First-principles data

* Mg$_2$Sc$_3$Ni$_2$ in Cmmm, No. 65: PET-OMat-S (machine-learned potential) energy of formation -0.3 eV/atom
* MgAu$_8$Al$_2$ in C2/m, No. 12: r²SCAN energy of formation -0.3 eV/atom
* Rb$_2$HoTmSe$_4$ in P2/m, No. 10: r²SCAN+rVV10 energy of formation -2.0 eV/atom
* Au$_5$Sn in C2/m, No. 12: GGA-PBEsol energy of formation 0.0 eV/atom; vs lab value: Au5Sn (ζ′, hcp, R32): formation enthalpy -34.8 kJ/mol
* Ba$_2$SiO$_3$(CN$_2$) in R$\bar{3}$c, No. 167, no spin: PBE0 energy of formation -2.1 eV/atom
* Ba2In3Ga4Ge in P-4m2: r²SCAN energy of formation -0.5 eV/atom
* NaMgAs in P4/nmm: r²SCAN+rVV10 energy of formation -0.8 eV/atom
* MnFe$_3$Ga in P2$_1$/m, No. 11: r²SCAN energy of formation 0.0 eV/atom
* SrCu3Ag2 in P6/mmm: HSE (remark: doubtful: it includes the strain energy of another functional's geometry) energy of formation -0.1 eV/atom
* LiAgIn$_2$Se$_2$S$_2$ in C2, No. 5: LAK (remark: doubtful: it includes the strain energy of another functional's geometry) energy of formation -0.9 eV/atom
* LaYCu$_2$O$_6$ in R32, No. 155: r²SCAN+D3(BJ) energy of formation -2.3 eV/atom
* Sc2AlGe2 in Immm: r²SCAN energy of formation -0.7 eV/atom
* Sr$_2$Ag$_5$Ga$_3$ in P$\bar{4}$m2, No. 115: r²SCAN energy of formation -0.3 eV/atom
* Ba$_3$SrPt in C2/m, No. 12: r²SCAN+rVV10 energy of formation -0.4 eV/atom
* La3YLu2Se3S3 in Cm: HSE energy of formation -2.1 eV/atom
* InTaO3 in C2/m: r²SCAN energy of formation -2.4 eV/atom
* ScPt$_2$Si$_2$ in P4/nmm, No. 129: r²SCAN+SOC (remark: doubtful: it includes the strain energy of another functional's geometry) energy of formation -1.0 eV/atom
* MgHg$_4$SeTe$_4$ in Imm2, No. 44: GGA-PBEsol energy of formation -0.3 eV/atom
* Na$_2$FeRuS$_6$ in R$\bar{3}$, No. 148: TM (remark: doubtful: it includes the strain energy of another functional's geometry) energy of formation -0.3 eV/atom
* V$_7$S$_8$ in P3$_1$21, No. 152: r²SCAN energy of formation -1.3 eV/atom
* C$_7$H$_{14}$Cl$_2$N$_4$O$_2$Zn in P$\bar{1}$, No. 2: r²SCAN+rVV10 energy of formation -0.3 eV/atom
* ZrCo$_2$Ge$_3$ in I4/mmm, No. 139: BEEF-vdW (remark: doubtful: it includes the strain energy of another functional's geometry) energy of formation -0.4 eV/atom
* monoclinic RbK3Zn2Pb2 in Pm: r²SCAN energy of formation -0.2 eV/atom
* Ca$_3$Ga$_4$Al$_7$ in C2/m, No. 12: r²SCAN energy of formation -0.3 eV/atom